Calculated properties

Task: estimate the r2SCAN result for tetragonal Ti₃Si (No. 86).
Answer: heat capacity at 50 K and constant volume 13.2 J/(mol K), heat capacity at 100 K and constant volume 45.2 J/(mol K), heat capacity at 200 K and constant volume 78.0 J/(mol K), heat capacity at 298 K and constant volume 88.8 J/(mol K), heat capacity at 600 K and constant volume 96.8 J/(mol K) and heat capacity at 1000 K and constant volume 98.8 J/(mol K)

Task: estimate the r2SCAN result for the Pd₅Pb₃ phase.
Answer: relative formation volume ΔV_f/V_elements -9.77 %, heat of formation -232.8 kJ/mol, signed distance to the convex hull of competing phases (negative if stable) -4.56 kJ/mol, Young modulus 82.4 GPa, bulk modulus (K) 112 GPa and modulus of elasticity in shear 30 GPa

Task: estimate the r2SCAN result for orthorhombic V₁₂Au₃Si (No. 47).
Answer: hull distance 12 meV/atom, atomization energy per atom 4.64 eV/atom, density of states at the Fermi energy 1.03 per eV per atom, γ_band 38.9 mJ/(mol K²), D_calc 9.08 g/cm3 and formation energy with SOC -0.235 eV/atom

Task: estimate the r2SCAN result for rhombohedral Y₃ThRu₄ (No. 166).
Answer: hull distance 0.0 meV/atom, atomization energy per atom 5.84 eV/atom, density of states at the Fermi energy 0.46 per eV per atom, γ_band 8.72 mJ/(mol K²), D_calc 9.33 g/cm3 and formation energy with SOC -0.415 eV/atom

Q: What does r2SCAN give for tetragonal Zr₄RhBi₂ (No. 140)?
A: The hull distance is 29 meV/atom, the atomization energy per atom is 5.24 eV/atom, the density of states at the Fermi energy is 0.43 per eV per atom, the γ_band is 7.21 mJ/(mol K²), the D_calc is 8.78 g/cm3 and the formation energy with SOC is -0.534 eV/atom.

Q: What does r2SCAN give for monoclinic K₃Cr₁₁S₁₈ (No. 12)?
A: The heat capacity at 50 K and constant volume is 118 J/(mol K), the heat capacity at 100 K and constant volume is 352 J/(mol K), the heat capacity at 200 K and constant volume is 618 J/(mol K), the heat capacity at 298 K and constant volume is 707 J/(mol K), the heat capacity at 600 K and constant volume is 774 J/(mol K) and the heat capacity at 1000 K and constant volume is 790 J/(mol K).

Q: What does PBEsol+DMFT give for monoclinic La₄CuO₇ (No. 12) (at 10 GPa)?
A: The Sommerfeld parameter γ is 2.42 mJ/(mol K²).

Q: What does r2SCAN+rVV10 give for rhombohedral Sn₂Te₂Se (No. 166)?
A: The hull distance is 13 meV/atom, the atomization energy per atom is 3.22 eV/atom, the density of states at the Fermi energy is 0.40 per eV per atom, the γ_band is 4.75 mJ/(mol K²), the D_calc is 6.37 g/cm3 and the formation energy with SOC is -0.292 eV/atom.

Task: estimate the r2SCAN+rVV10 result for amorphous C57Si27H16 at 2.452 g/cm³ (remark: a learned potential made the glass).
Answer: vibrational entropy at 300 K 1.004 k_B per atom and zero-point vibrational energy (ZPVE) 150 meV/atom

Task: estimate the PBEsol+DMFT result for tetragonal CuS (No. 131).
Answer: Sommerfeld parameter γ 1.576 mJ/(mol K²)

Q: What does r2SCAN give for tetragonal La₂CoIr₃P₄ (No. 115)?
A: The hull distance is 29 meV/atom, the atomization energy per atom is 5.84 eV/atom, the density of states at the Fermi energy is 0.43 per eV per atom, the γ_band is 10.1 mJ/(mol K²), the D_calc is 10.24 g/cm3 and the formation energy with SOC is -1.081 eV/atom.

Task: estimate the r2SCAN result for monoclinic LiBa₂ReN₄ (No. 11).
Answer: heat capacity at 50 K and constant volume 42.4 J/(mol K), heat capacity at 100 K and constant volume 82.4 J/(mol K), heat capacity at 200 K and constant volume 129.6 J/(mol K), heat capacity at 298 K and constant volume 154.4 J/(mol K), heat capacity at 600 K and constant volume 184.0 J/(mol K) and heat capacity at 1000 K and constant volume 193.6 J/(mol K)

Task: estimate the r2SCAN, harmonic, at constant volume result for tetragonal Ac₄Bi₂MgO₄ (No. 139).
Answer: harmonic heat capacity at 298 K by r2SCAN 250 J/(mol K)

Task: estimate the PBEsol+DMFT result for VSn2 (P6422).
Answer: Sommerfeld parameter γ 16.056 mJ/(mol K²)

Q: What does r2SCAN, quasi-harmonic to first order, at constant pressure, with the electrons' part, if any give for MgHf3N4 (Pm-3m)?
A: The heat capacity at constant pressure at 300 K (r2SCAN) is 157.6 J/(mol K).

Q: What does r2SCAN give for Cr2CoRh (Pmmm)?
A: The hull distance is 122 meV/atom, the atomization energy per atom is 4.24 eV/atom, the density of states at the Fermi energy is 0.88 per eV per atom, the γ_band is 8.28 mJ/(mol K²) and the D_calc is 8.53 g/cm3.

Task: estimate the r2SCAN result for tetragonal CrPd₁₂In₃ (No. 123).
Answer: hull distance 21 meV/atom, atomization energy per atom 4.14 eV/atom, density of states at the Fermi energy 0.73 per eV per atom, γ_band 27.7 mJ/(mol K²) and D_calc 11.09 g/cm3

Q: What does r2SCAN+rVV10 give for Si₀.₆₂Al₀.₃₈O₁.₄₃N₀.₂₅ glass (remark: a learned potential made the glass; the cells have voids)?
A: The vibrational entropy at 300 K is 1.59 k_B per atom and the zero-point vibrational energy (ZPVE) is 101 meV/atom.

Task: estimate the PBEsol+DMFT result for orthorhombic LaFeCo (No. 74) (lattice fixed to that of ScFeCo).
Answer: Sommerfeld parameter γ 36.54 mJ/(mol K²)

Q: What does r2SCAN give for monoclinic BaCa(CO₃)₂ (No. 11)?
A: The heat capacity at 50 K and constant volume is 39 J/(mol K), the heat capacity at 100 K and constant volume is 90 J/(mol K), the heat capacity at 200 K and constant volume is 136 J/(mol K), the heat capacity at 298 K and constant volume is 162 J/(mol K), the heat capacity at 600 K and constant volume is 208 J/(mol K) and the heat capacity at 1000 K and constant volume is 231 J/(mol K).

Task: estimate the r2SCAN result for TaV4Al3 (Pmmm).
Answer: atomization energy per atom 4.89 eV/atom, density of states at the Fermi energy 0.52 per eV per atom, γ_band 9.84 mJ/(mol K²), D_calc 6.47 g/cm3 and formation energy with SOC -0.217 eV/atom

Task: estimate the r2SCAN result for Zr6IrSn2 (P-62m).
Answer: hull distance 4 meV/atom, atomization energy per atom 5.94 eV/atom, density of states at the Fermi energy 0.93 per eV per atom, γ_band 19.62 mJ/(mol K²), D_calc 8.18 g/cm3 and formation energy with SOC -0.629 eV/atom

Q: What does PET-OMAD-S (machine-learned potential) give for cubic AgS₂ (No. 205)?
A: The lowest zone-centre optic mode frequency (negative when imaginary) is 52.32 1/cm, the directionally averaged linear coefficient of thermal expansion (CTE) at 300 K is 14.66 ppm/°C, the overall Grueneisen parameter (T = 300 K) is 1.475, the Cp (300 K) is 70.32 J/(mol K) and the entropy S at T = 298.15 K is 107.94 J/(mol K).

Q: What does PBEsol+DMFT give for hexagonal W₅MoN₆ (No. 189)?
A: The Sommerfeld parameter γ is 14.77 mJ/(mol K²).

Q: What does PBEsol+DMFT give for orthorhombic ScNbP (010) (No. 62) (3.5 Å thick film)?
A: The Sommerfeld parameter γ is 6.999 mJ/(mol K²).

Q: What does r2SCAN give for hexagonal VGe₂ (No. 180)?
A: The hull distance is 95 meV/atom, the atomization energy per atom is 4.27 eV/atom, the density of states at the Fermi energy is 0.38 per eV per atom, the γ_band is 2.70 mJ/(mol K²) and the D_calc is 7.52 g/cm3.

Task: estimate the r2SCAN+rVV10 result for monoclinic LaYb₃S₆ (No. 11).
Answer: hull distance 56 meV/atom, atomization energy per atom 5.14 eV/atom, density of states at the Fermi energy 0.47 per eV per atom, γ_band 11.1 mJ/(mol K²), D_calc 6.13 g/cm3 and formation energy with SOC -2.224 eV/atom

Q: What does r2SCAN give for orthorhombic Cu₅Ga₃ (No. 65)?
A: The hull distance is 57 meV/atom, the atomization energy per atom is 3.56 eV/atom, the density of states at the Fermi energy is 0.27 per eV per atom, the γ_band is 5.04 mJ/(mol K²) and the D_calc is 8.64 g/cm3.

Task: estimate the PBEsol+DMFT result for tetragonal BaMnRhP₂ (No. 119).
Answer: Sommerfeld parameter γ 9.305 mJ/(mol K²)

Task: estimate the r2SCAN result for monoclinic BaTi₂O₅ (No. 5).
Answer: ρ(300 K) 5.03 g/cm3, bulk modulus without zero-point or thermal effects 129 GPa, bulk modulus B at 0 K 125 GPa, bulk modulus B at 300 K 122 GPa, C_p(300 K) 156.8 J/(mol K) and specific heat (300 K) 0.500 J g⁻¹ K⁻¹
When it is measured, the density is 5.2 g/cm³ (monoclinic, single crystal).

Task: estimate the r2SCAN result for cubic Zr₃TaN (No. 221).
Answer: lowest zone-centre optic mode frequency (negative when imaginary) 125.8 1/cm, directionally averaged linear coefficient of thermal expansion (CTE) at 300 K 5.540 ppm/°C, overall Grueneisen parameter (T = 300 K) 1.315, Cp (300 K) 112.80 J/(mol K) and entropy S at T = 298.15 K 152.15 J/(mol K)

Q: What does r2SCAN+rVV10 give for monoclinic CuH₁₀C₁₀P₂O₂I (No. 5)?
A: The heat capacity at 50 K and constant volume is 86 J/(mol K), the heat capacity at 100 K and constant volume is 140 J/(mol K), the heat capacity at 200 K and constant volume is 216 J/(mol K), the heat capacity at 298 K and constant volume is 286 J/(mol K), the heat capacity at 600 K and constant volume is 432 J/(mol K) and the heat capacity at 1000 K and constant volume is 523 J/(mol K).